First-principles data

When RbNaCdSnCl$_6$ (space group R3) is calculated with r²SCAN+rVV10, the cell volume (hexagonal axes, 30 atoms) is 843.5 Å³.
When HfMoZn$_4$ (space group F$\bar{4}$3m) is calculated with SevenNet-0 (machine-learned potential), the cell volume is 362.0 Å³ and the number of atoms in the cell is 24.
When BaHSI (space group P6$_3$mc) is calculated with LAK, the cell volume (Z = 2) is 277.3 Å³.
We ran r²SCAN+U on Cr2Ti3Sb(PO4)6 (space group P1) and found that its cell volume is 461.2 Å³, its number of atoms in the cell is 36 and its volume per atom is 12.81 Å³.
When Sr$_2$YFe$_3$O$_9$ (space group P$\bar{3}$m1) is calculated with DFT (PBEsol), the cell volume (15 atoms) is 160.6 Å³.
When Ba$_2$V$_2$Se$_2$OF$_2$ (space group I4/mmm) is calculated with DFT (PBEsol) (remark: not the ground state; doubtful: it relaxed to a cell whose proportions differ from the given one's by over 8%), the cell volume is 319.6 Å³ and the number of formula units Z is 2.
When SrPbO$_3$ (space group P$\bar{1}$) is calculated with DFT (r2SCAN), the cell volume is 985.2 Å³ and the number of atoms in the cell is 60.
We ran DFT (r2SCAN) on Ta$_5$Mo (space group Cmmm) and found that its cell volume (Z = 2) is 211.2 Å³ and its volume per atom is 17.60 Å³.
We ran DFT (r2SCAN) on NaFe3Pd4 (space group Pmmm) and found that its cell volume (Z = 1) is 117.4 Å³.
When TaSnPt$_2$Se$_8$ (space group P2/m) is calculated with vdW-DF-C09, the cell volume (12 atoms) is 274.6 Å³.
When Zr2Au2Zn15 (space group R-3m) is calculated with DFT (r2SCAN), the cell volume (hexagonal axes) is 858.4 Å³, the number of formula units Z is 3 and the volume per atom is 15.06 Å³.
When VWRhAu (space group Pmmm) is calculated with DFT (PBEsol), the cell volume is 57.97 Å³ and the number of formula units Z is 1.
When Ti2ZrC (space group P63/mmc) is calculated with r²SCAN+SOC, the cell volume (8 atoms) is 125.0 Å³ and the volume per atom is 15.62 Å³.
We ran PBE+D3 on MgHgSeTe (space group R3m) and found that its cell volume (hexagonal axes, 12 atoms) is 362.3 Å³.
When K3RbCdAs2 (space group R3m) is calculated with DFT (r2SCAN), the cell volume (hexagonal axes, 21 atoms) is 831.7 Å³.
We ran DFT (PBEsol) on C15 CaNi2 (space group Fd-3m) and found that its cell volume (Z = 8) is 353.5 Å³.